When Zr vacancy in Hf3ZrO8 (P-1) (in the growth that favours it most) is calculated with r2SCAN with HSE06 band edges (remark: further charges may be stable), the formation energy at the VBM for charge state +1 is 5.73 eV, the formation energy at the VBM for charge state 0 is 6.38 eV, the formation energy at the VBM for charge state -1 is 8.23 eV, the formation energy at the VBM for charge state -2 is 10.26 eV, the formation energy at the VBM for charge state -3 is 11.79 eV and the formation energy at the VBM for charge state -4 is 13.86 eV.
We ran r2SCAN with HSE06 band edges on antisite Pb on the Ba sublattice in barium hexafluoroplumbate (R-3, No. 148) (in the growth environment that most promotes this defect) (remark: further charges may be stable) and found that its formation energy at the VBM for charge state +2 is -2.98 eV, its formation energy at the VBM for charge state +1 is -1.12 eV and its formation energy at the VBM for charge state 0 is 0.19 eV.
We ran r2SCAN+rVV10 with HSE06 band edges on the H interstitial in Sr₂BaAs₂ (P-3m1, No. 164) (in the growth environment that most promotes this defect) and found that its formation energy at the VBM for charge state +1 is 0.21 eV and its formation energy at the VBM for charge state -1 is 2.23 eV.
When Ba vacancy in Ba4Ga2O7 (P21/c) (site 4e at 0.25 0.55 0.79, in the growth that favours it most) is calculated with r2SCAN with HSE06 band edges, the formation energy at the VBM for charge state +2 is 2.40 eV, the formation energy at the VBM for charge state +1 is 2.58 eV, the formation energy at the VBM for charge state -1 is 4.01 eV and the formation energy at the VBM for charge state -2 is 5.40 eV.
When antisite Se on the S sublattice in W₂SeS₃ (Pm, No. 6) (1a site at x = 0.5, y = 0, z = 0.76, growth conditions giving the lowest defect formation energy) is calculated with r2SCAN+rVV10 with HSE06 band edges, the formation energy at the VBM for charge state 0 is 0.03 eV.
We ran r2SCAN with HSE06 band edges on La at the Sr position in strontianite (strontium carbonate) (in the growth environment that most promotes this defect) and found that its formation energy at the VBM for charge state +1 is -3.10 eV, its formation energy at the VBM for charge state 0 is 2.23 eV and its formation energy at the VBM for charge state -1 is 6.06 eV.
We ran r2SCAN+rVV10 with HSE06 band edges on Fe at the In position in AlInAs₂ (R3m, No. 160) (in the growth environment that most promotes this defect) and found that its formation energy at the VBM for charge state +2 is 1.64 eV, its formation energy at the VBM for charge state +1 is 1.04 eV, its formation energy at the VBM for charge state 0 is 0.91 eV, its formation energy at the VBM for charge state -1 is 1.73 eV and its formation energy at the VBM for charge state -2 is 3.55 eV.
We ran r2SCAN with HSE06 band edges on the H interstitial in K₃SeO₄F (I4/mcm, No. 140) (in the growth environment that most promotes this defect) and found that its formation energy at the VBM for charge state +1 is -1.96 eV, its formation energy at the VBM for charge state 0 is 1.82 eV and its formation energy at the VBM for charge state -1 is 5.54 eV.
We ran r2SCAN+rVV10 with HSE06 band edges on N on O's site in ZrMo2O8 (C2/m) (site 4i at 0.39 0 0.63, in the growth that favours it most) (remark: further charges may be stable) and found that its formation energy at the VBM for charge state +3 is -2.49 eV, its formation energy at the VBM for charge state +1 is 2.17 eV, its formation energy at the VBM for charge state 0 is 4.25 eV and its formation energy at the VBM for charge state -1 is 6.20 eV.
We ran r2SCAN with HSE06 band edges on Co at the Al position in Al₂La₄O₉ (P2₁/c, No. 14) (Wyckoff site 4e at 0.15, 0.19, 0.62, growth conditions giving the lowest defect formation energy) and found that its formation energy at the VBM for charge state -4 is 19.91 eV.
We ran r2SCAN with HSE06 band edges on the H interstitial in delafossite RhAgO₂ (R-3m, No. 166) (in the growth environment that most promotes this defect) (remark: further charges may be stable) and found that its formation energy at the VBM for charge state +1 is 1.13 eV and its formation energy at the VBM for charge state -1 is 4.70 eV.
We ran r2SCAN+rVV10 with HSE06 band edges on Pm at the Ag position in chalcopyrite silver gallium telluride (in the growth environment that most promotes this defect) (remark: further charges may be stable) and found that its formation energy at the VBM for charge state +2 is 1.18 eV, its formation energy at the VBM for charge state +1 is 1.90 eV and its formation energy at the VBM for charge state 0 is 2.53 eV.